{"formula": "Cr1 Ge1 Mn2", "sg": "Fm-3m, #225", "xc": "r2SCAN", "magnetisation [T]": 0.79, "spin polarisation at Fermi level [%]": -49}
{"formula": "Ca1 N6 Pu2 Sr3", "sg": "C2/m, #12", "xc": "r2SCAN", "magnetisation [T]": 0.36}